At the r²SCAN+rVV10 level, C12H20N2OSi [P21, no. 4] shows a unit cell volume (Z = 2) of 583.2 Å³.
According to WC, ZrMg [Pm-3m] has a unit cell volume of 42.56 Å³ and a number of atoms in the cell of 2.
At the r²SCAN+D3(BJ) level, ordered SnS1.25Te0.75 [P3m1, no. 156] shows a volume of the conventional unit cell of 316.0 Å³ and a number of atoms in the cell of 12.
At the optB88-vdW level, titanium iridium antimonide (Ti6IrSb) [Pm-3, no. 200] shows a volume of the conventional unit cell of 133.4 Å³ and a number of atoms in the cell of 8.
At the AM05 level, Zr2BC [R-3m, no. 166] shows a unit cell volume (hexagonal axes) of 161.8 Å³ and a number of atoms in the cell of 12.
At the HSE06 level, In3BN2P2 [P3m1, no. 156] shows a volume of the conventional unit cell of 135.3 Å³ and a number of atoms in the cell of 8.
At the r²SCAN+rVV10 level, niobium platinum arsenide (Nb6PtAs) [Pm-3, no. 200] shows a cell volume V of 136.2 Å³ and a number of atoms in the cell of 8.
According to r²SCAN, Zr2TiB6 [P6/mmm] has a volume of the conventional unit cell (9 atoms) of 87.75 Å³.
According to r²SCAN+rVV10, ordered BeSe0.8S0.2 [I-4m2, no. 119] has a cell volume of 329.8 Å³, a number of atoms in the cell of 20 and a volume per atom of 16.49 Å³.
At the PET-OMat-S (machine-learned potential) level, intermetallic ScRuNiZn [Pmmm, no. 47] shows a conventional cell volume (4 atoms) of 57.52 Å³.
According to TPSS, ZnGeN2 [P3m1] has a unit cell volume of 47.03 Å³ and a number of formula units Z of 1.
At the r²SCAN level, lithium plutonium titanium selenide (Li3PuTi2Se6) [C2/m, no. 12] shows a unit cell volume of 499.9 Å³, a number of atoms in the cell of 24 and a volume per atom of 20.83 Å³.
At the vdW-DF3-opt2 level, intermetallic Zr2Ga [I4/mcm, no. 140] shows a unit cell volume (Z = 4) of 240.2 Å³.
According to PBEsol, indium gallium antimonide (In2GaSb3) [P3m1, no. 156] has a volume of the unit cell (Z = 1) of 195.8 Å³ and a volume per atom of 32.63 Å³.
At the r²SCAN level, cerium iron germanide (CeFeGe3) [I4mm, no. 107] shows a volume of the conventional unit cell (Z = 2) of 185.6 Å³.
According to r²SCAN+rVV10, intermetallic ScIrCoIn [I-4m2, no. 119] has a unit cell volume of 124.4 Å³, a number of formula units Z of 2 and a volume per atom of 15.55 Å³.
At the r²SCAN level, sodium silver hafnium selenide (NaAg3HfSe4) [P-43m, no. 215] shows a volume of the unit cell of 251.4 Å³ and a number of formula units Z of 1.
According to r²SCAN, intermetallic NiCu2 [Fm-3m, no. 225] has a unit cell volume of 158.4 Å³ and a number of formula units Z of 4.
At the r²SCAN level, AlSi2C2N [P63mc] shows a cell volume of 124.6 Å³ and a number of formula units Z of 2.
According to PET-MAD-S 1.6 (machine-learned potential), Sn2Ge2SeTe3 [Cm] has a conventional cell volume (16 atoms) of 476.0 Å³.
According to MACE-MPA-0 (machine-learned potential), intermetallic PdAg3 [I4/mmm, no. 139] has a volume of the unit cell (8 atoms) of 137.9 Å³.
At the HSE06+D3 level, Pt4Te3I4 [P-1, no. 2] shows a conventional cell volume (22 atoms) of 626.3 Å³.
According to PBEsol, Ga5As4P [Imm2, no. 44] has a unit cell volume of 442.3 Å³, a number of formula units Z of 2 and a volume per atom of 22.11 Å³.
According to r²SCAN, chromium manganese phosphide (CrMnP2) [Pmn21, no. 31] has a unit cell volume of 111.4 Å³ and a number of atoms in the cell of 8.